{"formula": "Si(CN)F3", "sg": "No. 160", "xc": "r2SCAN+D4", "volume of the unit cell (hexagonal axes) [Å³]": 268.0, "number of atoms in the cell": 18}